First-principles data

Zn10Si9As14P2Te4 (#5)
functional: r²SCANh
magnetic moment: 0.00 μB per formula unit

KEuCu2Te4 (P4mm)
functional: DFT (r2SCAN)
total magnetization: 6.83 μB per formula unit

Sc2GaAl5 (#123)
functional: DFT (r2SCAN)
total spin moment per formula unit: 0.00 μB

LiIrPd3Zn3 (#67)
functional: DFT (r2SCAN)
total magnetization per formula unit: 0.00 μ_B

Hf2Ta2O9 (#46)
functional: DFT (r2SCAN)
magnetic moment: 0.00 μB/formula unit

FeWCl6 (#51)
functional: r²SCAN+U+rVV10
magnetic moment: 0.00 μB per formula unit

La4ThN4 (#166)
functional: DFT (r2SCAN)
remark: the magnetic order is undecided
net moment per formula unit: 0.9 μB

LiSr2CuGa2Te2O12 (P-1)
functional: r²SCAN+U
magnetic moment: 0.00 μB/formula unit